[r²SCAN with HSE06 band edges] polar orthorhombic zirconium(IV) oxide, point defect Cl_i (remark: further charges may be stable): spectral width of the emission at T = 300 K (e⁻ capture, initial q = 0) = 0.78 eV
[r²SCAN with HSE06 band edges] Mg4Sb2O9 [No. 165], point defect V_Mg, site 4d at 1/3 2/3 0.31: spectral width of the emission at T = 300 K (e⁻ capture, initial q = -1) = 0.70 eV
[r²SCAN+rVV10 with HSE06 band edges] orthorhombic lithium selenoindate, point defect Li_In: spectral width of the emission at T = 300 K (e⁻ capture, initial q = -1) = 0.46 eV
[r²SCAN with HSE06 band edges] sodium orthogermanate (Na4GeO4) [No. 2], point defect Yb_Na, site 2i at 0.26 0.24 0.01 (remark: further charges may be stable): spectral width of the emission at T = 300 K (e⁻ capture, initial q = +2) = 0.62 eV
[r²SCAN+rVV10 with HSE06 band edges] Rb3Tl2I5 [No. 12], point defect Pb_Tl: spectral width of the emission at T = 300 K (h⁺ capture, initial q = 0) = 0.52 eV
[r²SCAN with HSE06 band edges] strontium titanium trioxide (SrTiO3) [No. 167], point defect Eu_Sr (remark: By its imaginary polar vibration the perfect crystal would distort at 0 K, and these numbers are for the undistorted form): spectral width of the emission at T = 300 K (h⁺ capture, initial q = 0) = 0.47 eV
[r²SCAN+rVV10 with HSE06 band edges] K6Na3GaSb4 [P63/mmc], Ga vacancy (remark: further charges may be stable): spectral width of the emission at T = 300 K (h⁺ capture, initial q = -1) = 0.36 eV
[r²SCAN with HSE06 band edges] stannite copper zinc tin sulphide, point defect Sb_Sn: spectral width of the emission at T = 300 K (h⁺ capture, initial q = 0) = 0.24 eV
[HSE06] 4H-carborundum [No. 186], point defect Co_C, site 2a at 0 0 0.19: spectral width of the emission at T = 300 K (h⁺ capture, initial q = 0) = 0.48 eV
[r²SCAN with HSE06 band edges] kesterite Cu2ZnGeS4 [I-4], Sb on Ge's site: spectral width of the emission at T = 300 K (e⁻ capture, initial q = +1) = 0.30 eV
[r²SCAN+rVV10 with HSE06 band edges] CsHoCdTe3 [No. 63], point defect F_Te, site 8f at 0 0.38 0.54 (remark: further charges may be stable): spectral width of the emission at T = 300 K (h⁺ capture, initial q = -1) = 0.46 eV
[r²SCAN with HSE06 band edges] low clinoenstatite magnesium metasilicate, point defect P_Si, site 4e at 0.05 0.16 0.82: spectral width of the emission at T = 300 K (h⁺ capture, initial q = -1) = 0.91 eV